Compound	Space group	Case	Functional	Remark	Surface energy [J/m²]
Bi₂Se₂Te	Immm, no. 71	(010) slab, 8.7 Å thick	HISS+SOC	doubtful: it includes the strain energy of another functional's geometry	0.20